Computed values

[r2SCAN+U] Ni2Mo3O8 (P6_3mc, No. 186): nearest neighbours (Mo–O) = 1.95 Å, nearest neighbours (Ni–O) = 1.96 Å
[r2SCAN+rVV10] Mg4CdSe5 (P3m1, No. 156): nearest neighbours (Mg–Se) = 2.57 Å, nearest neighbours (Cd–Se) = 2.62 Å
[r2SCAN meta-GGA] K2TaNbO6 (P4mm, No. 99): nearest neighbours (Nb–O) = 1.86 Å, nearest neighbours (Ta–O) = 1.91 Å, nearest neighbours (K–O) = 2.79 Å
[r2SCAN meta-GGA] RhCu3Ga3 (P63/m): nearest neighbours (Cu–Ga) = 2.53 Å, nearest neighbours (Rh–Ga) = 2.65 Å
[r2SCAN meta-GGA] LiAmW2O8 (P2/c, No. 13): nearest neighbours (W–O) = 1.77 Å, nearest neighbours (Li–O) = 2.00 Å, nearest neighbours (Am–O) = 2.27 Å
[r2SCAN meta-GGA] La2Pt4InSb3 (P-4m2): nearest neighbours (Pt–Sb) = 2.59 Å, nearest neighbours (Pt–In) = 2.69 Å, nearest neighbours (La–Pt) = 3.43 Å
[r2SCAN meta-GGA] Sr2ScPt4Si3 (P-4m2): nearest neighbours (Pt–Si) = 2.43 Å, nearest neighbours (Sc–Pt) = 2.64 Å, nearest neighbours (Sr–Pt) = 3.25 Å
[r2SCAN+U] Mn2SnO4 (Imma, No. 74): nearest neighbours (Sn–O) = 2.04 Å, nearest neighbours (Mn–O) = 2.05 Å